First-principles data

## Co7Cr (No. 187)
r2SCAN with spin–orbit coupling results
orbital moment μL of Cr for spins parallel to the c axis: -0.006 μB

## RhTlRbF6 (No. 149)
r2SCAN with spin–orbit coupling results
orbital moment μL of Rh for spins parallel to the c axis: 0.066 μB
orbital moment μL of F for spins parallel to the c axis: 0.004 μB
Rh orbital moment for magnetization along [1 −1 0]: 0.069 μB
F orbital moment for magnetization along [1 −1 0]: 0.005 μB

## Ir2CoFe (No. 119)
r2SCAN with spin–orbit coupling results
orbital moment μL of Co for spins parallel to the c axis: 0.086 μB

## RhCaAsO6 (No. 163)
r2SCAN with spin–orbit coupling results
orbital moment μL of Rh for spins parallel to the c axis: 0.052 μB
orbital moment μL of O for spins parallel to the c axis: 0.004 μB
Rh orbital moment for magnetization along [1 −1 0]: 0.092 μB
O orbital moment for magnetization along [1 −1 0]: 0.005 μB

## RuAlBa2O6 (No. 225)
r2SCAN with spin–orbit coupling results
orbital moment μL of O for spins parallel to the c axis: 0.003 μB
mL(O) with spins along the a direction: 0.003 μB

## Zn4CuRh5 (No. 123)
r2SCAN with spin–orbit coupling results
orbital moment μL of Cu for spins parallel to the c axis: 0.008 μB
mL(Cu) with spins along the a direction: 0.010 μB

## PtFe3 (No. 225)
r2SCAN with spin–orbit coupling results
mL(Pt) with spins along the a direction: 0.125 μB

## Sc12Co6Si (Im-3)
r2SCAN with spin–orbit coupling results
mL(Sc) with spins along the a direction: -0.002 μB
mL(Co) with spins along the a direction: 0.028 μB

## Fe21Cr2B6 (No. 225)
r2SCAN with spin–orbit coupling results
mL(Cr) with spins along the a direction: -0.026 μB

## inverse trirutile Cr2WO6 (P42/mnm)
r2SCAN with spin–orbit coupling results
mL(Cr) with spins along the a direction: -0.029 μB

## PtPd14Rh (No. 38)
r2SCAN with spin–orbit coupling results
mL(Rh) with spins along the a direction: 0.091 μB
mL(Pt) with spins along the a direction: 0.166 μB
orbital moment μL of Rh for spins parallel to the c axis: 0.084 μB
orbital moment μL of Pt for spins parallel to the c axis: 0.184 μB

## SnPd14V (No. 123)
r2SCAN with spin–orbit coupling results
orbital moment μL of V for spins parallel to the c axis: 0.005 μB